First-principles data

| formula | symmetry | case | functional | remark | result |
|---|---|---|---|---|---|
| CaF6Se | R-3, no. 148 | - | r²SCAN | - | dE_g/dP -53.5 meV/GPa; computed ∂Eg/∂(ln V) 0.47 eV; computed direct-gap volume deformation potential aV 0.70 eV; bulk modulus under hydrostatic loading 8.7 GPa |
| cesium cobalt chloride (Cs4CoCl6) | Cc, no. 9 | - | r2SCAN+U+rVV10 | - | local magnetic moment on Co 2.56 Bohr magnetons |
| barium lanthanum bismuth nitride (Ba2La4Bi3N2) | I4/mmm, no. 139 | - | r2SCAN+rVV10 | - | unscreened intraband plasma energy 1.68 eV; minimum unscreened ħω_p over polarizations 0.34 eV; lowest plasmon energy 10.40 eV; solar absorptance of an opaque sample 67 %; visible transmittance T_vis at a film thickness of 10 nm 46 %; energy width ΔE of the hyperbolic window 0.17 eV |
| intermetallic Ag2AuAl | I4/mmm, no. 139 | - | r²SCAN | - | Ag quadrupolar asymmetry parameter ηQ 0.00; electric field gradient Vzz at Al 0.51 ×10²¹ V/m²; Al quadrupolar asymmetry parameter ηQ 0.00; abs(CQ) for Al 1.82 MHz; highest NQR transition frequency for Al 0.546 MHz |
| CdClS2Sb | Pnma, no. 62 | chlorine-on-sulfur antisite, 4c site (0.24, 0.25, 0.33), most favorable growth conditions for this defect | r2SCAN with HSE06 band edges | - | formation energy in the +1 charge state with the Fermi level at the valence band maximum -1.00 eV; formation energy in the 0 charge state with the Fermi level at the valence band maximum 1.25 eV; formation energy in the -1 charge state with the Fermi level at the valence band maximum 3.08 eV |
| hafnium | P6/mmm, no. 191 | - | r²SCAN | - | reflectance at a wavelength of 450 nm 52 %; reflectance at a wavelength of 550 nm 53 %; reflectance at a wavelength of 633 nm 53 %; reflectance at a wavelength of 650 nm 54 % |
| C11b AlCr2 | - | -0.8% (110) biaxial strain | PBEsol | without LO-TO splitting | ω_max(Γ) 402 cm^-1 |
| Pd6Al5 | Immm | (001) surface, 19.3 Å film | PBEsol | - | average DOS within approximately ±0.2 eV of the Fermi level 0.389 states/eV per atom |
| yttrium indium tin carbide (Y4InSnC2) | P-6m2, no. 187 | - | r²SCAN | - | N_4d(EF) of Y in states/(eV·Y atom) 0.25; N_5s(EF) of In in states/(eV·In atom) 0.067; N_5p(EF) of In in states/(eV·In atom) 0.75; N_5s(EF) of Sn in states/(eV·Sn atom) 0.030; N_5p(EF) of Sn in states/(eV·Sn atom) 0.33; N_2p(EF) of C in states/(eV·C atom) 0.040 |
| intermetallic FeRh2Cu | P4/mmm, no. 123 | - | r²SCAN | - | largest sphere-integrated spin magnetisation 3.39 Bohr magnetons |
| calcium bismuth indium bromide (CaBiInBr6) | P-31c, no. 163 | - | r2SCAN+rVV10 | - | energy above the hull (EAH) 57 meV atom⁻¹; cohesive energy of the solid 3.09 eV/atom; D_calc 4.32 g/cm3; DFT+SOC formation energy -1.232 eV/atom |
| C4SiTaTi2 (11-20) surface | P3m1, no. 156 | 6.5 Å thick film | r²SCAN | - | work function 3.61 eV |